Computed values

Q: What does the study of a defect in DD-RSH-CAM (with r2SCAN's lattice and size correction) give for vanadium at the Al position in monoclinic Ca11Al14O32 (space group C2)?
A: The defect's donor level by DD-RSH-CAM, below the conduction-band bottom is 2.98 eV and the defect's deepest level by DD-RSH-CAM, from the nearer band edge is 2.98 eV.

Task: estimate the r2SCAN+rVV10 result for rhombohedral GeSb2Te4 (space group R3m).
Answer: energy above hull 15 meV/atom, cohesive energy 2.91 eV/atom, density 6.30 g/cm³ and formation energy with spin-orbit coupling -0.090 eV/atom
When GeSb2Te4 (layered tetradymite-like, R-3m) is measured, the formation enthalpy is -79.14 kJ/mol, or -0.1172 eV/atom (298 K, silver-saturated, extrapolated from 455-505 K, EMF of galvanic cells). When GeSb2Te4 (stable, layered, R-3m) is measured, the density is 6.467 g/cm³ (calculated from lattice parameters).